Computed values

Crystal, Symmetry, Functional, Remark, Result
orthorhombic Hg2Cd3Se5, "Imm2, orthorhombic", r²SCAN, -, unit cell volume 584.3 Å³; number of formula units Z 2; volume per atom 29.22 Å³
cubic Al3Co, "Pm-3m, cubic", MEAM (force field), -, unit-cell volume 55.25 Å³; number of atoms in the cell 4
NiCuS4, C2/c, rVV10, -, conventional cell volume 438.6 Å³; number of formula units Z 4
tetragonal Cr2SeTe, "P4mm, tetragonal", rev-vdW-DF2, -, cell volume V 80.78 Å³; number of formula units Z 1
trigonal Cd2AsCl, "P3m1, trigonal", RPBE, doubtful: it relaxed to a cell whose proportions differ from the given one's by over 8%, unit cell volume 141.7 Å³; number of atoms in the cell 4
hexagonal Al3Pd2La, "P6/mmm, hexagonal", PBEsol, -, cell volume 109.2 Å³; number of formula units Z 1
monoclinic Ca2BN5, "C2/m, monoclinic", r2SCAN+rVV10, -, conventional cell volume 240.6 Å³; number of atoms in the cell 16
rhombohedral Al2CdSc4Mg, "R-3m, rhombohedral", LDA, -, cell volume (hexagonal axes) 467.1 Å³; number of formula units Z 3
orthorhombic VZrSiGe, "Pmm2, orthorhombic", PBEsol, -, conventional cell volume 63.79 Å³; number of formula units Z 1
Tl2HgTe2, P21/c, r2SCAN+rVV10, -, unit-cell volume 347.0 Å³; number of formula units Z 2
Ca5Cu, P4/mmm, r²SCAN, -, unit cell volume (Z = 1) 212.5 Å³; volume per atom 35.42 Å³
orthorhombic In3Te4Br, "Pna21, orthorhombic", r2SCAN+rVV10, -, unit cell volume 1161 Å³; number of atoms in the cell 32; volume per atom 36.29 Å³
Ba3Zn2P4, C2/m, HISS, -, conventional cell volume (Z = 2) 462.4 Å³
tetragonal Tc2WO6, "P42/mnm, tetragonal", r2SCAN+U, -, cell volume V 202.9 Å³; number of formula units Z 2
tetragonal AlW6Mo, "P4/mmm, tetragonal", r²SCAN, -, unit-cell volume (Z = 1) 126.1 Å³
monoclinic AlIn3P2As2, "Pm, monoclinic", PBEsol, -, volume of the unit cell 203.0 Å³; number of formula units Z 1
tetragonal ZnSrSbF, "P4/nmm, tetragonal", r2SCAN+rVV10, -, cell volume 171.5 Å³; number of formula units Z 2; volume per atom 21.44 Å³
B5N2PAs2, R3m, PET-OMAD-S (machine-learned potential), -, cell volume (hexagonal axes) 300.8 Å³; number of formula units Z 3
Be2SnPbAs4, I-4, PET-OMAD-S (machine-learned potential), -, volume of the conventional unit cell 358.2 Å³; number of formula units Z 2; volume per atom 22.39 Å³
monoclinic GaCu2Mg, "C2/m, monoclinic", PET-OMAD-S (machine-learned potential), -, unit cell volume 110.6 Å³; number of atoms in the cell 8
orthorhombic Ni6PtFe, "Pmm2, orthorhombic", PET-OMat-S (machine-learned potential), -, unit cell volume (8 atoms) 92.73 Å³
defect chalcopyrite HgAl2Se4, I-4, r²SCAN, -, unit cell volume (Z = 2) 365.3 Å³
cubic Be4OF6, "F-43m, cubic", PBE, -, unit cell volume 453.2 Å³; number of formula units Z 4
hexagonal MoNi, "P-6m2, hexagonal", r2SCAN+rVV10, -, unit cell volume 26.24 Å³; number of formula units Z 1